First-principles data

When Mo2CoCsO8 in P-1, #2 is calculated with PBE+U, the net magnetic moment per f.u. is 0.00 μ_B.
When Yb2InGe2 in P4/mbm is calculated with r²SCAN+rVV10, the total spin moment is 0.00 μB/formula unit.
We ran r2SCAN on pseudobrookite-type TiGa2O5 and found that its total magnetic moment is 0.00 μB/formula unit.
We ran r2SCAN on MoV2H in I-4m2, #119 and found that its total magnetic moment is 0.00 μB/formula unit.